DFT results

Crystal  Space group  Theory  Result
K2NiF4  I4/mmm  r2SCAN+U  unsigned quadrupole coupling constant (QCC) of Ni 8.17 MHz; highest NQR transition frequency for Ni 4.09 MHz
CoPd2Al2  Cmmm  DFT-r2SCAN  unsigned quadrupole coupling constant (QCC) of Pd 22.4 MHz; highest NQR transition frequency for Pd 6.49 MHz; EFG tensor eigenvalue Vzz for Al 0.08 ×10²¹ V/m²; aluminum electric field gradient (EFG) asymmetry parameter 0.34; unsigned quadrupole coupling constant (QCC) of Al 0.269 MHz; highest NQR transition frequency for Al 0.079 MHz
BaNi8As4  I4/m  DFT-r2SCAN  unsigned quadrupole coupling constant (QCC) of As 36.1 MHz; highest NQR transition frequency for As 20.3 MHz
BaMnGaF7  C2/c  r2SCAN+U  unsigned quadrupole coupling constant (QCC) of Ga 9.77 MHz; highest NQR transition frequency for Ga 5.08 MHz
NbNiCu  Imm2  DFT-r2SCAN  unsigned quadrupole coupling constant (QCC) of Ni 10.3 MHz; highest NQR transition frequency for Ni 5.85 MHz; EFG tensor eigenvalue Vzz for Cu 1.91 ×10²¹ V/m²; copper electric field gradient (EFG) asymmetry parameter 0.31; unsigned quadrupole coupling constant (QCC) of Cu 10.1 MHz; highest NQR transition frequency for Cu 5.15 MHz
Nb4C2PS  P-6m2  DFT-r2SCAN  unsigned quadrupole coupling constant (QCC) of S 5.66 MHz; highest NQR transition frequency for S 2.83 MHz
LaTaN2  R-3m  DFT-r2SCAN  unsigned quadrupole coupling constant (QCC) of Ta 19.3 MHz; highest NQR transition frequency for Ta 4.14 MHz; EFG tensor eigenvalue Vzz for N -0.87 ×10²¹ V/m²; nitrogen electric field gradient (EFG) asymmetry parameter 0.00; unsigned quadrupole coupling constant (QCC) of N 0.428 MHz; highest NQR transition frequency for N 0.321 MHz
C16H18ClNO2S  P-1  r2SCAN+rVV10  unsigned quadrupole coupling constant (QCC) of S 30.4 MHz; highest NQR transition frequency for S 15.4 MHz; EFG tensor eigenvalue Vzz for Cl 33.8 ×10²¹ V/m²; chlorine electric field gradient (EFG) asymmetry parameter 0.03; unsigned quadrupole coupling constant (QCC) of Cl 66.9 MHz; highest NQR transition frequency for Cl 33.4 MHz